Computed values

Crystal & Space group & Functional & Result \\
\hline
SrCaTa2O6 & Imm2 & DFT (PBE) & unit cell volume 260.9 Å³; number of formula units Z 2; volume per atom 13.05 Å³ \\
SbGa$_3$N$_2$As$_2$ & P3m1 & PBEsol+D3(BJ) & unit cell volume (Z = 1) 130.7 Å³ \\
ZrGeTe4 & Cmc21 & r2SCAN meta-GGA & unit cell volume 753.2 Å³; number of atoms in the cell 24 \\
Ag₂TmAsS₄ & P2, monoclinic & r2SCAN+rVV10 & unit cell volume (8 atoms) 165.9 Å³ \\
B19 MoRh & - & WC & unit cell volume 57.69 Å³; number of formula units Z 2; volume per atom 14.42 Å³ \\
WCo$_2$Al & P4/mmm & MACE-MPA-0 (machine-learned potential) & unit cell volume 49.15 Å³; number of formula units Z 1; volume per atom 12.29 Å³ \\
Ti$_6$Co$_7$ & R$\bar{3}$m & r2SCAN meta-GGA & unit cell volume (hexagonal axes, 39 atoms) 510.5 Å³ \\
ordered Ba$_{0.5}$Ca$_{0.5}$Se$_{0.5}$S$_{0.5}$ & P1 & DFT-LDA & unit cell volume (12 atoms) 331.3 Å³ \\